{"compound": "cubic AlP", "method": "PET-OMAD-S+D3(BJ) (machine-learned potential)", "volume of the unit cell [Å³]": 159.7, "number of formula units Z": 4}
{"compound": "Nb3GaC", "space_group": "Pm-3m", "method": "DFT (r2SCAN)", "volume of the unit cell [Å³]": 78.45, "number of atoms in the cell": 5}